Calculations on CmOI [P4/nmm, No. 129] with r²SCAN+rVV10 yield a valence-band separation E_v1 − E_v2 within the VBM spin channel of 0.00 eV. With r²SCAN+rVV10, we obtain for Rb3CeBi2Se6 [C2/m] a valence-band separation E_v1 − E_v2 within the VBM spin channel of 1.40 eV and a separation of the valence-band edges of the two spin channels of 1.40 eV. Calculations on Ag2F5 [C2/m] with DFT (r2SCAN) yield a valence-band separation E_v1 − E_v2 within the VBM spin channel of 0.02 eV. With DFT (r2SCAN), we obtain for Ce3CuSiS7 [P63] a valence-band separation E_v1 − E_v2 within the VBM spin channel of 0.00 eV and a separation of the valence-band edges of the two spin channels of 1.02 eV. Calculations on the cesium barium chromium hydride CsBaCrH6 [P3m1, No. 156] with DFT (r2SCAN) yield a valence-band separation E_v1 − E_v2 within the VBM spin channel of 0.10 eV. With r²SCAN+U, we obtain for the francium cerium silver bromide Fr2CeAgBr6 [Fm-3m, No. 225] a valence-band separation E_v1 − E_v2 within the VBM spin channel of 0.77 eV and a separation of the valence-band edges of the two spin channels of 0.73 eV. Calculations on the sodium silver osmium bromide NaAgOsBr6 [P-31c, No. 163] with r²SCAN+rVV10 yield a valence-band separation E_v1 − E_v2 within the VBM spin channel of 0.32 eV. Calculations on the barium protactinium plutonium oxide Ba2PaPuO6 [P2_1/c, No. 14] with DFT (r2SCAN) yield a valence-band separation E_v1 − E_v2 within the VBM spin channel of 0.00 eV and a separation of the valence-band edges of the two spin channels of 2.91 eV.